First-principles data

Crystal; Space group; Functional; Largest on-site spin moment [μB]
Na4H12N8C8O11F; Cm; DFT (PBEsol); 0.297
Li3NpS4; Fmmm; HISS; 2.435